DFT results

Task: estimate the r2SCAN meta-GGA result for V5Se2S6 (C2/m).
Answer: volume of the conventional unit cell 474.8 Å³ and number of atoms in the cell 26

Task: estimate the MACE-MPA-0 (machine-learned potential) result for CrZr4CN4 (Imm2).
Answer: unit cell volume 234.4 Å³, number of atoms in the cell 20 and volume per atom 11.72 Å³

Task: estimate the HSE06+D3 result for Be2CuKAs2 (R-3m).
Answer: cell volume (hexagonal axes) 302.6 Å³ and number of atoms in the cell 18

Task: estimate the LDA+U result for ZnMgSr4N4 (Cmmm).
Answer: volume of the conventional unit cell 369.5 Å³ and number of formula units Z 2

Q: What does B3LYP give for shcherbinaite (vanadia)?
A: The unit cell volume (14 atoms) is 205.1 Å³ and the volume per atom is 14.65 Å³.

Q: What does r2SCAN meta-GGA give for Zr2Fe12Si5 (C2)?
A: The cell volume (Z = 2) is 484.9 Å³.

Q: What does rVV10 give for Sn3Se2Te4 (P-6m2)?
A: The unit-cell volume (9 atoms) is 290.7 Å³ and the volume per atom is 32.30 Å³.

Task: estimate the r2SCAN meta-GGA result for TaScMg2O6 (P4/mmm).
Answer: unit cell volume (10 atoms) 124.8 Å³